{"formula": "Rb2TlLaBr6", "sg": "P21/c", "xc": "r2SCAN+rVV10", "energy above hull (E_hull) [meV atom⁻¹]": 55, "cohesive energy per atom [eV atom⁻¹]": 3.61, "theoretical density [g/cm³]": 4.30, "E_form (SOC) [eV atom⁻¹]": -1.873}
{"formula": "fluorite-type cobalt disilicide", "case": "aluminum–vacancy pair moving on the cobalt sublattice", "xc": "DFT (r2SCAN)", "three-dimensional migration energy [eV]": 3.02, "highest TS energy among impurity hops [eV]": 3.02}